formula; space group; method; result
Ni3RhPt2; Cmmm; r2SCAN meta-GGA; "cell volume V 154.7 Å³; number of formula units Z 2"
GaI2; C2; r2SCAN+rVV10; "unit cell volume 476.2 Å³; number of formula units Z 4"
Ba5Pb11F32; I4/mmm; PBE0; volume of the unit cell (96 atoms) 1752 Å³
AlB2N3; P-3m1; DFT-LDA; "unit cell volume (Z = 2) 123.2 Å³; volume per atom 10.27 Å³"
Sr3CaHF7; Amm2; DFT (PBEsol); "unit-cell volume 367.7 Å³; number of formula units Z 2"
chalcopyrite ZnSiAs2; I-42d; DFT (PBE); "cell volume 356.1 Å³; number of formula units Z 4; volume per atom 22.26 Å³"
Cs2Zn2AsP; C2/m; r2SCAN meta-GGA; "volume of the unit cell 708.4 Å³; number of formula units Z 4"
CaBe2Ge2-type SrPd2Sb2; -; PET-MAD-S 1.6 (machine-learned potential); "conventional cell volume 234.2 Å³; number of atoms in the cell 10; volume per atom 23.42 Å³"